1. Y₇IrSe₅ (No. 36): r2SCAN+rVV10 site-resolved magnetic moment (Ir) 0.03 Bohr magnetons
2. Rb₂InNpCl₆ (No. 14): r2SCAN+U site-resolved magnetic moment (Np) 3.70 Bohr magnetons
3. Gd5Sb3 (P63/mcm): r2SCAN+rVV10 site-resolved magnetic moment (Sb) -0.14 Bohr magnetons
4. LaHfAu₂Ga₂ (No. 187): r2SCAN site-resolved magnetic moment (La) 0.18 Bohr magnetons, site-resolved magnetic moment (Hf) 0.13 Bohr magnetons
5. CrNi₁₄Ge (No. 123): r2SCAN site-resolved magnetic moment (Cr) -2.68 Bohr magnetons
6. Co₃Ni₄Ir (No. 12): r2SCAN site-resolved magnetic moment (Ir) 0.58 Bohr magnetons
7. BaLa₂In₂ (No. 127): r2SCAN site-resolved magnetic moment (La) 0.07 Bohr magnetons
8. KNpGeBr₆ (No. 163): r2SCAN+rVV10 site-resolved magnetic moment (Np) 3.76 Bohr magnetons
9. La₃Fe₂O₁₀ (No. 12): r2SCAN site-resolved magnetic moment (Fe) 2.24 Bohr magnetons
10. Ba2InO4 (I4/mmm): r2SCAN site-resolved magnetic moment (In) 0.04 Bohr magnetons
11. FeTa₂O₆ (No. 60): r2SCAN+U site-resolved magnetic moment (Fe) 3.45 Bohr magnetons [experimental value: FeTa2O6 (P42/mnm): ordered moment 4.08 μB (for Fe)]
12. Na₃Pu₂Cl₈ (No. 12): r2SCAN+rVV10 site-resolved magnetic moment (Pu) 5.08 Bohr magnetons
13. Mn2TaGa (P4/mmm): r2SCAN site-resolved magnetic moment (Mn) 2.80 Bohr magnetons, site-resolved magnetic moment (Ta) -0.80 Bohr magnetons, site-resolved magnetic moment (Ga) -0.10 Bohr magnetons
14. Ba3Cr2SbO9 (Ama2): r2SCAN+U site-resolved magnetic moment (Cr) 2.11 Bohr magnetons
15. AgMn₂Cl₆ (No. 162): r2SCAN+U site-resolved magnetic moment (Ag) -0.20 Bohr magnetons, site-resolved magnetic moment (Mn) 4.35 Bohr magnetons
16. Sc₃CrGa₃Ge₂ (No. 189): r2SCAN site-resolved magnetic moment (Sc) 0.00 Bohr magnetons